DFT results

According to r²SCAN+rVV10 shifted to the HSE06 gap, Rb2PuI6 (space group P-1) has a refractive index for 589 nm light polarised at an angle of 10° to the b-axis of 1.72, a principal index of refraction at λ = 589 nm with vibration direction 38° from c of 2.16 and an index of refraction at 4° to the a-axis for a wavelength of 589 nm of 2.39. At the r²SCAN+U shifted to the HSE06 gap level, MgMn4O8 (space group Pm) shows an index of refraction at 26° to the a-axis for a wavelength of 589 nm of 2.28, a principal index of refraction at λ = 589 nm with vibration direction 28° from c of 2.48 and a n(589 nm, E nearly ⊥ ac) of 2.66. According to r²SCAN+rVV10 shifted to the HSE06 gap, C6H10ClN3 (space group C2/c) has a refractive index nb at 589 nm of 1.67, a principal index of refraction at λ = 589 nm with vibration direction 7° from c of 1.72 and a 589 nm index of refraction with vibration direction approximately normal to (100) of 1.86. At the r²SCAN shifted to the HSE06 gap level, BaTeO3 (space group P21) shows a refractive index at 589 nm normal to the bc plane of 1.74, a refractive index n in the crystallographic c direction at λ = 589 nm of 1.78 and a refractive index nb at 589 nm of 1.81.